Rb₃Ac₂BiS₆ (No. 12), point defect Bi_Ac by r2SCAN+rVV10 with HSE06 band edges (remark: further charges may be stable) -> E_ZPL (hole capture, initial charge -4) 2.72 eV, E_rel (h⁺ capture at q = -4) 0.61 eV, ⟨ħω⟩ (h⁺ capture, initial q = -4) 20 meV, lower-bound Huang-Rhys factor for capture of a hole by the defect with charge -4 30.1, classical barrier ΔEb for non-radiative hole capture in the -4 charge state 1.85 eV, luminescence band maximum for radiative capture of a hole by the defect with charge -4 2.12 eV
La₃CuGeS₇ (No. 173), point defect Mg_La by r2SCAN with HSE06 band edges (remark: further charges may be stable) -> no-phonon line energy for electron trapping by the defect in charge state 0 2.08 eV, Franck–Condon shift for electron capture at charge 0 0.49 eV, average phonon energy for electron capture in charge state 0 18 meV, lower-bound Huang-Rhys factor for capture of an electron by the defect with charge 0 28.2, classical electron capture barrier for charge state 0 1.27 eV, vertical emission energy for radiative electron capture by the 0 state 1.58 eV
zinc selenogallate (ZnGa₂Se₄) (No. 111), point defect Mg_Ga by r2SCAN with HSE06 band edges (remark: further charges may be stable) -> no-phonon line energy for electron trapping by the defect in charge state 0 1.68 eV, Franck–Condon shift for electron capture at charge 0 0.43 eV, average phonon energy for electron capture in charge state 0 20 meV, lower-bound Huang-Rhys factor for capture of an electron by the defect with charge 0 21.8, classical electron capture barrier for charge state 0 0.92 eV, vertical emission energy for radiative electron capture by the 0 state 1.25 eV
wurtzite ZnO (P63mc), Mn on Zn's site by HSE06 -> no-phonon line energy for electron trapping by the defect in charge state +1 1.49 eV, Franck–Condon shift for electron capture at charge +1 1.25 eV, average phonon energy for electron capture in charge state +1 71 meV, lower-bound Huang-Rhys factor for capture of an electron by the defect with charge +1 17.6, classical electron capture barrier for charge state +1 0.01 eV
BaCu₂O₂ (No. 141), point defect Fe_Cu by r2SCAN with HSE06 band edges -> E_ZPL (hole capture, initial charge 0) 1.50 eV, E_rel (h⁺ capture at q = 0) 0.30 eV, ⟨ħω⟩ (h⁺ capture, initial q = 0) 41 meV, lower-bound Huang-Rhys factor for capture of a hole by the defect with charge 0 7.2, classical barrier ΔEb for non-radiative hole capture in the 0 charge state 1.22 eV, luminescence band maximum for radiative capture of a hole by the defect with charge 0 1.20 eV
sinoite (disilicon dinitride oxide), point defect Crᵢ by r2SCAN with HSE06 band edges -> no-phonon line energy for electron trapping by the defect in charge state +2 4.47 eV, Franck–Condon shift for electron capture at charge +2 1.47 eV, average phonon energy for electron capture in charge state +2 61 meV, lower-bound Huang-Rhys factor for capture of an electron by the defect with charge +2 24.2, classical electron capture barrier for charge state +2 1.53 eV, vertical emission energy for radiative electron capture by the +2 state 3.00 eV
hexagonal antiperovskite Ba₃SbN, point defect Cr_Ba by r2SCAN+rVV10 with HSE06 band edges (remark: further charges may be stable) -> no-phonon line energy for electron trapping by the defect in charge state +1 0.73 eV, Franck–Condon shift for electron capture at charge +1 0.53 eV, average phonon energy for electron capture in charge state +1 35 meV, classical electron capture barrier for charge state +1 0.02 eV
BiCuW₂O₈ (No. 2), point defect Eu_Bi by r2SCAN with HSE06 band edges (remark: further charges may be stable; Its formation energy is below zero at every Fermi level, so either the crystal takes up this defect in bulk, or a competing phase that would limit it isn't listed) -> E_ZPL (hole capture, initial charge -1) 1.20 eV, E_rel (h⁺ capture at q = -1) 0.25 eV, luminescence band maximum for radiative capture of a hole by the defect with charge -1 0.95 eV, free-to-bound emission linewidth at room temperature (hole capture in charge state -1) 0.27 eV